First-principles data

When NbCrB4 in P6/mmm is calculated with r2SCAN (remark: metallic, and in good metals electrons carry most of the heat), the bulk over shear modulus is 1.20, the longitudinal sound speed is 9.36 km/s, the transverse sound speed is 5.88 km/s, the mean sound speed is 6.47 km/s, the Debye temperature is 939 K and the minimum lattice thermal conductivity is 2.8 W/(m K).
When rhombohedral Na2AgPuI6 in R3 is calculated with r2SCAN+U, the formation energy is -1.22 eV/atom.